Tc2AgLiO8 (P-3m1); r2SCAN; mh* (ab plane) 7.8 m_e
Nb4Ti3Ba8O24 (P3m1); r2SCAN; mh* (ab plane) 2.6 m_e
HgAg5Cl12 (P-1); r2SCAN+rVV10; effective hole mass mh parallel to [110] 5.9 m_e; effective mass of holes along c* 34 m_e
RbMn3FeO8 (Cm); r2SCAN+U; mh* along b 2.3 m_e
CaSnS3 (Pnma); r2SCAN; mh* along b 0.55 m_e; hole effective mass along [100] 0.61 m_e; effective mass of holes in the c direction 22 m_e
RhLiKF6 (P312); r2SCAN; mh* (ab plane) 17 m_e; effective mass of holes in the c direction 38 m_e
Mg2Rb3Br2Cl5 (I4/mmm); r2SCAN+rVV10; mh* (ab plane) 4.3 m_e; effective mass of holes in the c direction 2.1 m_e
Li2MgTiO4 (I-4m2); r2SCAN; mh* (ab plane) 1.2 m_e; effective mass of holes in the c direction 9.2 m_e
Hf3InF15 (R-3c); r2SCAN; mh* (ab plane) 19 m_e; effective mass of holes in the c direction 29 m_e
C19H16O (Cc); r2SCAN+rVV10; effective mass of holes in the c direction 9.2 m_e; mh* along b 32 m_e
CuSbBO5 (C2/c); r2SCAN; effective mass of holes normal to the (100) plane 8.5 m_e; mh* along b 8.6 m_e; effective mass of holes in the c direction 10 m_e
C8H15FN6O4S (P-1); r2SCAN+rVV10; hole mass mh at 10° off the b-axis 9.3 m_e; effective mass of holes at an angle of 21° to [111] 12 m_e; effective mass of holes at an angle of 14° to [10−1] 34 m_e
C14H10N2O (P2_1); r2SCAN+rVV10; hole effective mass along [100] 1.5 m_e; mh* along b 13 m_e
PuSc3Li4Se8 (R-3m); r2SCAN; mh* (ab plane) 1.4 m_e; effective mass of holes in the c direction 22 m_e
C32H26O6 (P-1); r2SCAN+rVV10; hole band mass in a direction inclined at 8° to [100] 2.1 m_e; hole effective mass at 22° from the normal to the ac plane 12 m_e; effective mass of holes at an angle of 11° to [011] 25 m_e
Pt2PdCoO6 (Cmmm); r2SCAN+U; effective mass of holes in the c direction 0.51 m_e; mh* along b 13 m_e; hole effective mass along [100] 20 m_e
Cs3CaAs2O8 (C2/m); r2SCAN; effective mass of holes at an angle of 23° to [101] 1.8 m_e; mh* along b 12 m_e; effective mass of holes at an angle of 7° to [10−1] 18 m_e
FeMn5MgO12 (P1); r2SCAN+U+rVV10; effective mass of holes at an angle of 2° to [1−10] 18 m_e
IrCaAsO6 (P-31c); r2SCAN; mh* (ab plane) 0.93 m_e
C4H6DyFO6 (C2/m); r2SCAN+rVV10; hole eff. mass (17° from c) 6.2 m_e; mh* along b 8.3 m_e; mh at 17° to the (100) plane normal 24 m_e
H6O2HfF6 (C2/c); r2SCAN+rVV10; mh at 13° to the (100) plane normal 8.1 m_e; hole eff. mass (13° from c) 47 m_e; mh* along b 47 m_e
CaLi2GeO4 (I-42m); r2SCAN; mh* (ab plane) 2.8 m_e; effective mass of holes in the c direction 2.9 m_e
ZrMgAc2O6 (P2_1/c); r2SCAN; mh* along b 3.0 m_e; hole eff. mass (12° from c) 3.2 m_e; mh at 12° to the (100) plane normal 6.4 m_e
Ni2O4B (Pnma); r2SCAN+U; effective mass of holes in the c direction 2.9 m_e; hole effective mass along [100] 5.5 m_e; mh* along b 10 m_e